DFT results

Ba2ZnO3(001) with a terbium(10-10) overlayer
functional: r²SCAN+rVV10
remark: this method failed a lab check: work of separation
W_sep: 1.44 J m-2

tribarium silicate (110) with a zinc oxide (11-20) overlayer
functional: r²SCAN+rVV10
W_sep: 1.59 J m-2
minimum distance across the interface d_min: 1.91 Å
interface dipole potential: 2.12 eV